Computed values

compound  symmetry  case  method  remark  result
InAgHf  #194  fixed HfPdIn cell  DFT-PBEsol  -  ρ(300 K) 21.2 μΩ-cm
MgKP₃O₉  #188  substitutional lithium impurity at the magnesium site (LiMg)  DFT-HSE06  further charges may be stable  acceptor ionization energy (0/-1) 0.66 eV; acceptor level (0/-1) below Ec 6.35 eV
perovskite sodium magnesium hydride  -  -  DFT-r2SCAN  -  average Bader volume of Na 9.1 Å3; average Bader volume of Mg 5.8 Å3; average Bader volume of H 13.3 Å3
BaTiO3  C2221  Nb on Ti's site, site 4a at 0.03 0 0  r2SCAN with HSE06 band edges  further charges may be stable  donor level (+1/0) above Ev 3.47 eV
SnAlZr₂  #11  -  DFT-r2SCAN  -  DOS at EF with SOC 0.46 per eV per atom
ordered GaTe₀.₅Se₀.₅  #186  biaxially strained by +1.6% in the (0001) plane, cell otherwise fixed  rev-vdW-DF2  without LO-TO splitting  top zone-centre optical mode 276 cm⁻¹
CuGa4AlTe8  P-42m  -  DFT-PBEsol  -  formation enthalpy -0.28 eV atom⁻¹
AlMgGe  #62  -  DFT-r2SCAN  -  ρλ along the worst axis 44.7 ×10⁻¹⁶ Ω m²
W₂AcRbO₈  #12  -  DFT-HSE06  -  calculated smallest direct gap 5.30 eV; calculated band gap in the presence of spin-orbit coupling 5.21 eV; calculated SOC-corrected minimum direct gap 5.21 eV
FeMg₂SbO₆  #11  -  r2SCAN+U  -  b-axis hole effective mass 2.9 m_0; mh* along [101] 16 m_0; mh* along [101̄] 30 m_0
ScY₃Mg₂  -  slab model of the (101) surface, ~14 Å thick ({301} of the parent tetragonal lattice)  DFT-HSE06  -  electron work function 3.26 eV
Al₂FeSe₃S  #1  -  DFT-r2SCAN  -  conduction-band density-of-states effective mass 6.3 m_0; CB effective density of states at 300 K 4e+20 cm⁻³; ΔE to next CB (same spin) 0.26 eV; effective hole mass 9.1 m_0; density of states effective mass of holes 11 m_0; 300 K effective density of valence-band states NV 9.7e+20 cm⁻³